DFT results

We ran r2SCAN+rVV10 on Na4Al3Ge20 [Pm-3n, No. 223] and found that its unit-cell volume is 1214 Å³ and its number of atoms in the cell is 54. We ran r2SCAN+rVV10 on Mg8Cd16Zn7CoSe32 [I-4, No. 82] and found that its unit-cell volume is 3346 Å³ and its number of atoms in the cell is 128.